Simulation summary

With r2SCAN, we obtain for orthorhombic Ag<sub>3</sub>Zn<sub>4</sub>In [Pmma] a states at the Fermi level of 0.25 per eV per atom.
With r2SCAN, we obtain for tetragonal Ba<sub>2</sub>MgAu<sub>3</sub>Al<sub>4</sub> [P-4m2] a states at the Fermi level of 0.57 per eV per atom.
With r2SCAN, we obtain for orthorhombic Ag<sub>2</sub>SbAsSe<sub>4</sub> [Imma] a states at the Fermi level of 0.084 per eV per atom.
With r2SCAN, we obtain for orthorhombic Sr<sub>3</sub>Ni<sub>4</sub>Ge<sub>4</sub> [Immm] a states at the Fermi level of 0.55 per eV per atom.